crystal & symmetry & case & method & remark & result \\
\hline
perovskite CaHfS$_{3}$ & - & pair of Ca_Hf and Hf_Ca antisite defects, charge: 0 & DFT-r2SCAN & - & energy to exchange two nearby atoms 1.53 eV \\
CuGeInSe$_{4}$ & I-4, tetragonal & - & DFT-r2SCAN & - & formation energy -0.46 eV per atom \\
barium zirconium technetium oxide (Ba$_{2}$ZrTcO$_{6}$) & Fm-3m, cubic & - & DFT-r2SCAN & - & electrons per atom (filled shells, Ba 5p) 5.9; band centre from the valence band top (filled shells, Ba 5p) -12.03 eV; electrons per atom (filled shells, Zr 4d) 1.9; band centre from the valence band top (filled shells, Zr 4d) -4.43 eV; electrons per atom (filled shells, Tc 4d) 4.7; band centre from the valence band top (filled shells, Tc 4d) -3.60 eV \\
strontium gold germanide (SrAu$_{6}$Ge) & R-3m, rhombohedral & (11-20) facet, d$_{slab}$ = 6.9 Å & DFT-PBEsol & - & surface energy 0.83 J/m² \\
Rb2NaRhF6 & Fm-3m & holes & HSE06+SOC & The holes are so heavy that they may hop rather than move in bands, which the calculation assumes & Seebeck coefficient at 600 K (doping 1e+18 per cm³) 830 μV/K; Seebeck coefficient at 600 K (doping 1e+19 per cm³) 632 μV/K; Seebeck coefficient at 600 K (doping 1e+20 per cm³) 433 μV/K; Seebeck coefficient at 600 K (doping 1e+21 per cm³) 231 μV/K \\
trigonal Ag$_{2}$BaS$_{2}$(0001)/rhombohedral KDyS$_{2}$(10-11) junction, coincidence cell 3 & - & - & r2SCAN+rVV10 with HSE06 band edges & 4f levels left out & valence offset (film less substrate) 1.16 eV; conduction offset (film less substrate) -0.0121 eV \\
Ba2MnTe3 & Pnma & - & r2SCAN+rVV10 & - & formation energy -1.62 eV per atom \\
Zn3Se2S & Cc & Cr on Zn's site, site 4a at 0.02 0.42 0.01 & r2SCAN with HSE06 band edges & - & zero phonon line (electron capture at charge +1) 1.76 eV; relaxation energy (electron capture at charge +1) 0.31 eV; mean phonon energy (electron capture at charge +1) 28 meV; lower bound on the Huang Rhys factor (electron capture at charge +1) 11.3; classical barrier to nonradiative capture (electron capture at charge +1) 1.68 eV; emission peak if radiative (electron capture at charge +1) 1.45 eV \\
La$_{18.18}$Hf$_{18.18}$O$_{63.64}$ glass & - & copper interstitial, site average & DFT-HSE06 & this method failed its lab check; a learned potential made the glass & transition level above valence band (0/-1) 3.76 eV; transition level below conduction band (0/-1) 1.57 eV; transition level above valence band (+1/-1) 4.21 eV; transition level below conduction band (+1/-1) 1.12 eV \\
C7H9NO2S & P1 & +0.75% biaxial strain in the (100) plane & vdW-DF2 & - & calculated band gap 4.05 eV \\
α-NaFeO2-type HfN$_{2}$Sr & - & - & r2SCAN+rVV10 & - & density 8.63 g/cm³; energy above competing phases 5 meV/atom; cohesive energy 6.23 eV/atom \\
NaO$_{12}$Sb$_{3}$Sr$_{4}$ & P2$_{1}$/c, monoclinic & - & DFT-r2SCAN & - & highest phonon frequency 798 cm-1; highest longitudinal phonon frequency at gamma 791 cm-1; mean phonon frequency 319 cm-1; Debye temperature of the mean phonon frequency 611 K; widest phonon gap 68 cm-1; zero point energy 59.2 meV/atom \\